Compound; Symmetry; Case; Method; Remark; Result; lab value
Hf4Zr3; P63/m; -; r2SCAN; -; "bare plasma frequency ωpl 3.60 eV; rms Fermi velocity ⟨v_F²⟩^(1/2) 4.07 ×10⁵ m/s; ρ0λ product 16.6 ×10⁻¹⁶ Ω m²; ħω_p,min 3.34 eV; maximum plasma frequency 4.07 eV; ρλ product along the best axis 12.3 ×10⁻¹⁶ Ω m²"; -
Na2PdF3Cl; Amm2; -; SevenNet-0 (machine-learned potential); -; V/N 16 Å^3/atom; -
Zr2PbGeS6Se2; Cm; biaxially strained by +1% in the (100) plane; r2SCAN+D3(BJ); without LO-TO splitting; ω_max(Γ) 534 1/cm; -
NiCu9; Cm; -2% [001] uniaxial strain; MEAM (force field); -; V/N 12 Å^3/atom; -
SrNbF7; P2_1/m; -; r2SCAN; -; "rate of change of the band gap with pressure 0.6 meV/GPa; calculated volumetric deformation potential of the energy gap -0.03 eV; calculated hydrostatic deformation potential of the lowest direct gap (dE/d ln V) -0.46 eV; modulus of hydrostatic compression 58.1 GPa"; -
CdInSbSe; -; (11-20) slab, thickness ≈ 9 Å, indices referred to the ordered cell; PBEsol+D3; -; calculated electronic band gap 1.1 eV; -
LiIr2AgO6; R3; -; MACE-MPA-0 (machine-learned potential); -; formation energy per atom -0.9 eV per atom; -
CaNiAl9; P6_3/mmc; -; r2SCAN; -; "Ca root mean square displacement (1D RMSD) at 0 K 0.064 Å; Ni root mean square displacement (1D RMSD) at 0 K 0.042 Å; Al root mean square displacement (1D RMSD) at 0 K 0.055 Å"; -
Li2PbGeS4; I-42m; -; r2SCAN+D4; -; formation energy per atom -1.0 eV per atom; -
ZnInAsTe; R3m; holes; HSE06 with spin–orbit coupling; -; "Seebeck coefficient at 300 K and a carrier concentration of 1e+18 cm⁻³ 451 uV/K; Seebeck coefficient at 300 K and a carrier concentration of 1e+19 cm⁻³ 258 uV/K; Seebeck coefficient at 300 K and a carrier concentration of 1e+20 cm⁻³ 98 uV/K; Seebeck coefficient at 300 K and a carrier concentration of 1e+21 cm⁻³ 31 uV/K"; -
CdInPS; R3m; -; r2SCAN+rVV10; -; "rate of change of the band gap with pressure 56.3 meV/GPa; calculated volumetric deformation potential of the energy gap -3.75 eV; calculated hydrostatic deformation potential of the lowest direct gap (dE/d ln V) -3.75 eV; modulus of hydrostatic compression 66.5 GPa"; -
antifluorite K2Se; -; -; r2SCAN+rVV10; -; "formation energy relative to the convex hull 0.0 meV per atom; cohesive energy (E_coh) 2.81 eV per atom; ρ 2.35 g/cm^3"; cohesive energy 2.7 eV per atom (heats of formation), density 2.29 g/cm³ (cubic, 298 K)